Simulation summary

Formula; Space group; Functional; Volume of the conventional unit cell [Å³]; Number of formula units Z
MoSiGe; I4mm, No. 107; r²SCAN; 85.15; 2